DFT results

Péligot's salt (KCrO₃Cl) by r²SCAN → bulk modulus 16 GPa
CrNi₂Ir [P4/mmm] by r²SCAN → bulk modulus 224 GPa
MnFe14Co [Cmmm] by r²SCAN → bulk modulus 170 GPa
AgIn₂SbTe₂ [I-4m2] by r2SCAN+rVV10 → bulk modulus 45 GPa
MgNi₃Al₉ [C2/m] by r²SCAN → bulk modulus 117 GPa
Mg₃Rh₂Cu [Cmmm] by r²SCAN → bulk modulus 111 GPa
ZrTa₂C₂ [R-3m] by r²SCAN → bulk modulus 251 GPa
Li₂Al₂SeS₃ [C2] by HISS → bulk modulus 49 GPa